DFT results

crystal & symmetry & method & hole deformation potential [eV] \\
\hline
BiRhSe & P213 & strained cells' levels (r2SCAN, without spin-orbit coupling) & 1.8 \\